According to r²SCAN, Ba3Pd4Sn2 in C2/m, No. 12 has a heat of formation of -0.72 eV per atom. At the GGA-PBEsol level, Fe3V in Pm-3m, No. 221 (remark: doubtful) shows a heat of formation of -0.11 eV per atom.